Simulation summary

C$_{14}$H$_{10}$O$_5$ in P$\bar{1}$ by r2SCAN+rVV10 => electron mass in a direction 7° away from the perpendicular to the b–c plane 1.7 m_e, effective electron mass along a direction 8° from [010] 11 m_e, electron effective mass at 8° from the normal to the ab plane 39 m_e
YAl$_3$N$_4$ in Cm by r2SCAN meta-GGA => powder d$_{eff}$ 7.64 pm/V, max. d$_{SHG}$ (all polarizations parallel) 13.3 pm/V, Miller coefficient 0.118 pm/V
Ti$_8$GaC$_4$ in I4/m by r2SCAN meta-GGA (remark: metallic, and in good metals electrons carry most of the heat) => bulk modulus divided by modulus of rigidity 2.13, longitudinal wave speed c$_L$ 7.19 km s⁻¹, transverse sound velocity 3.87 km s⁻¹, v$_m$ 4.32 km s⁻¹, characteristic Debye temperature Θ 542 K, κ$_L$,min 1.5 W/(m K)
SrCaPt$_3$Zn in R3m, -1.5% strain applied along the [1$\bar{1}$00] axis by r2SCAN meta-GGA (remark: without LO-TO splitting) => highest phonon wavenumber at q = 0 (without LO–TO splitting) 219 cm-1